Compound	Symmetry	Theory	Tuned short-range Hartree–Fock exchange fraction [%]	Wannier spread Ω of the orbital used for tuning [Å²]
BaGa₂GeSe₆ (BGGSe)	P1	an optimally tuned hybrid (PBE-based)	33.1	2.60
magnesium metagermanate ilmenite	-	an optimally tuned hybrid (PBE-based)	28.9	0.86
RbNaTa₂O₆	P4/mmm	an optimally tuned hybrid (PBE-based)	23.5	1.60
Ag₂HgSnTe₃S	Cm	an optimally tuned hybrid (PBE-based)	28.7	3.57
SrNb₂O₄	Pbcm	an optimally tuned hybrid (PBE-based)	11.5	5.37